Computed values

r²SCAN run on Ag₂MnSbS₄ (Pmn2₁) finished: crystallographic density Dx = 4.54 g/cm³